With HSE, we obtain for Zn<sub>4</sub>RbP<sub>2</sub>As [P4/mmm] a cell volume V of 174.6 Å³ and a number of atoms in the cell of 8.

With DFT-LDA, we obtain for InYCO [P6<sub>3</sub>mc] a conventional cell volume (8 atoms) of 119.9 Å³.

With r2SCAN+rVV10, we obtain for La<sub>2</sub>IBr<sub>5</sub> [Pm] a volume of the conventional unit cell of 258.1 Å³ and a number of atoms in the cell of 8.

With HSE, we obtain for Sn<sub>3</sub>ScLu<sub>2</sub>O<sub>6</sub> [C2/m] a unit cell volume of 384.5 Å³, a number of atoms in the cell of 24 and a volume per atom of 16.02 Å³.

With rigid-ion Morse (force field), we obtain for ZrMnO<sub>3</sub> [R-3] a volume of the conventional unit cell (hexagonal axes) of 380.7 Å³ and a number of formula units Z of 6.

Calculations on MoB [I4<sub>1</sub>/amd] with r²SCAN yield a cell volume (16 atoms) of 165.2 Å³ and a volume per atom of 10.32 Å³.

With r2SCAN+rVV10, we obtain for GaIr<sub>2</sub>Mg [P4/mmm] a volume of the unit cell (4 atoms) of 55.67 Å³.

Calculations on Al<sub>2</sub>GaNAs<sub>2</sub> [Cm] with PET-OMat-S (machine-learned potential) yield a volume of the conventional unit cell of 231.9 Å³, a number of formula units Z of 2 and a volume per atom of 19.33 Å³.

With r²SCAN, we obtain for RbCs<sub>3</sub>H<sub>4</sub> [Pm-3m] a cell volume of 250.5 Å³ and a number of atoms in the cell of 8.

Calculations on hexagonal SnNi<sub>3</sub> with DFT-LDA yield a unit cell volume (Z = 2) of 96.20 Å³.

Calculations on Zn<sub>3</sub>N<sub>2</sub> [P6<sub>3</sub>mc] with r²SCAN yield a unit cell volume (Z = 2) of 129.4 Å³ and a volume per atom of 12.94 Å³.

Calculations on Ru<sub>2</sub>Ba<sub>2</sub>Si<sub>2</sub>C [C2/m] with r²SCAN yield a cell volume (14 atoms) of 314.0 Å³.

Calculations on Pt<sub>5</sub>Ca [P6/mmm] with revPBE yield a volume of the conventional unit cell of 113.0 Å³ and a number of formula units Z of 1.

Calculations on Ga<sub>2</sub>In<sub>2</sub>NAs<sub>3</sub> [Cm] with HSE yield a unit cell volume of 350.6 Å³, a number of formula units Z of 2 and a volume per atom of 21.91 Å³.

With SevenNet-l3i5 (machine-learned potential), we obtain for CdLiKO<sub>2</sub> [C2/m] a cell volume V of 322.8 Å³, a number of formula units Z of 4 and a volume per atom of 16.14 Å³.

Calculations on CoNi [R-3m] with optB86b-vdW yield a unit cell volume (hexagonal axes, 6 atoms) of 63.46 Å³ and a volume per atom of 10.58 Å³.

With GGA-PBEsol, we obtain for Al<sub>5</sub>Sn [C2/m] a cell volume of 217.5 Å³ and a number of atoms in the cell of 12.

With r2SCAN+rVV10, we obtain for Cu<sub>3</sub>Cs<sub>2</sub>Se<sub>3</sub> [Cm] a volume of the unit cell of 413.9 Å³ and a number of formula units Z of 2.

With GGA-PBEsol, we obtain for Zn<sub>8</sub>Pd<sub>3</sub>La<sub>3</sub> [Immm] a conventional cell volume of 517.7 Å³ and a number of formula units Z of 2.

Calculations on HgI [Pm-3m] with r2SCAN+D3(BJ) yield a unit-cell volume of 60.62 Å³ and a number of atoms in the cell of 2.

With r2SCAN+rVV10, we obtain for Nb<sub>2</sub>Ta<sub>3</sub>S<sub>2</sub> [I4/mmm] a unit cell volume of 238.8 Å³ and a number of formula units Z of 2.

With GGA-PBE, we obtain for Sr2BiTaO6 [P4/mmm] a cell volume of 156.4 Å³, a number of atoms in the cell of 10 and a volume per atom of 15.64 Å³.

With r²SCAN, we obtain for Sc2In2AlN5 [R3m] a conventional cell volume (hexagonal axes) of 338.0 Å³ and a number of formula units Z of 3.

Calculations on AuAg [Pmmn] with GGA-PBEsol yield a cell volume V (4 atoms) of 67.34 Å³ and a volume per atom of 16.83 Å³.